Computed values

compound; symmetry; method; result
SnZnCu2S2Se2; Fmm2; PBEsol; "cell volume V (Z = 4) 670.7 Å³; volume per atom 20.96 Å³"
MgBa2AsP; Cmc2_1; r2SCAN; "unit-cell volume 634.6 Å³; number of formula units Z 4"
TaLi3SSe3; R3m; r2SCAN; "cell volume (hexagonal axes, 24 atoms) 720.4 Å³; volume per atom 30.01 Å³"
SnMnCs2Br6; Fm-3m; r²SCAN+U+rVV10; unit cell volume (Z = 4) 1384 Å³
PbGe2Si2; R3m; PBEsol; cell volume (hexagonal axes, Z = 6) 741.8 Å³
AuYGe; Cmc2_1; PBEsol; "volume of the conventional unit cell (Z = 4) 243.4 Å³; volume per atom 20.29 Å³"
Ru2PbSrO6; Pmn2_1; PBE; "unit cell volume (20 atoms) 250.6 Å³; volume per atom 12.53 Å³"
NaYPo2; P-3m1; r²SCAN+rVV10; "unit-cell volume (4 atoms) 134.6 Å³; volume per atom 33.66 Å³"
InP; P6_3/mmc; LDA; "volume of the conventional unit cell 80.39 Å³; number of atoms in the cell 4"
NpLaSr2O6; P2_1/c; r2SCAN; "volume of the conventional unit cell 324.6 Å³; number of atoms in the cell 20"
CuZn2GaTe4; I-42m; PBEsol; cell volume (Z = 2) 437.1 Å³
GaBN2; Pmm2; rev-vdW-DF2; "unit cell volume 91.26 Å³; number of formula units Z 2; volume per atom 11.41 Å³"
AgCaSrF5; P4/nmm; r2SCAN; cell volume V (Z = 2) 232.2 Å³
SnCaNaCl3F2; Cm; r2SCAN; "unit-cell volume 408.3 Å³; number of atoms in the cell 16"
Rh2TaB4; Immm; PBEsol; "volume of the conventional unit cell 131.0 Å³; number of atoms in the cell 14; volume per atom 9.356 Å³"
SnLi6Si2F18; P3; SevenNet-l3i5+D3(BJ) (machine-learned potential); "volume of the unit cell 283.3 Å³; number of formula units Z 1"